MACE-MPA-0 (machine-learned potential) run on ordered ZnSe₀.₅Te₀.₅ [Pmn2₁, orthorhombic] finished: unit cell volume (8 atoms) = 212.9 Å³
DFT-r2SCAN run on ReIr₇ [P4/mmm, tetragonal] finished: unit cell volume (8 atoms) = 113.8 Å³, volume per atom = 14.23 Å³
r2SCAN+rVV10 run on Ag2PbAl2Sn3S8 [P21] finished: unit cell volume = 755.5 Å³, number of formula units Z = 2
MACE-MPA-0 (machine-learned potential) run on ordered GeZr₀.₅Ti₀.₅O₄ [Imm2, orthorhombic] finished: unit cell volume (24 atoms) = 261.3 Å³
r2SCAN+D3(BJ) run on ordered KNa₀.₅Li₀.₅S₀.₅Se₀.₅ [Pmm2, orthorhombic] finished: unit cell volume (6 atoms) = 147.5 Å³
r2SCAN+rVV10 run on La4Mg2P3S2 [P-3m1] finished: unit cell volume (Z = 1) = 266.9 Å³
mBEEF run on Y₂PtPdP₂ [P6̄m2, hexagonal] finished: unit cell volume (Z = 1) = 112.8 Å³
DFT-r2SCAN run on Mg₆Ni₁₆Si₇ [Fm3̄m, cubic] finished: unit cell volume = 1407 Å³, number of formula units Z = 4
DFT-r2SCAN run on MgGa₂ [R3̄m, rhombohedral] finished: unit cell volume (hexagonal axes, 9 atoms) = 191.3 Å³, volume per atom = 21.25 Å³
PET-MAD-S 1.6 (machine-learned potential) run on CSi₄ [Imma, orthorhombic] finished: unit cell volume = 312.5 Å³, number of formula units Z = 4, volume per atom = 15.63 Å³
r2SCAN+SOC run on MgLa₂Zn₃Al₄ [P4̄m2, tetragonal] finished: unit cell volume = 208.0 Å³, number of formula units Z = 1, volume per atom = 20.80 Å³
DFT-HSE06 run on B2 CoGa [Pm-3m] finished: unit cell volume = 22.88 Å³, number of formula units Z = 1
DFT (LDA) run on B₂NP [R3m, rhombohedral] finished: unit cell volume (hexagonal axes, Z = 3) = 103.2 Å³
GFN1-xTB (tight binding) run on open-framework silicon (Si24) finished: unit cell volume = 569.5 Å³, number of atoms in the cell = 24, volume per atom = 23.73 Å³
OFR2 run on TiIr₂ [Pnma, orthorhombic] finished: unit cell volume (12 atoms) = 173.0 Å³
SCAN+rVV10 run on lutetium dodecaboride (LuB₁₂) [Fm3̄m, cubic] finished: unit cell volume = 408.3 Å³, number of formula units Z = 4, volume per atom = 7.851 Å³